First-principles data

formula, symmetry, case, functional, remark, theoretical band gap [eV]
Ca3MnGa3Ge2, -, "(10-10) film, about 12 Å thick (on the ordered crystal's own axes), with Sr for the outermost Ca", HSE06, -, 0.0
hexagonal DyZn3P3, "P63/mmc, no. 194", -, HSE06, 4f levels left out, 0.8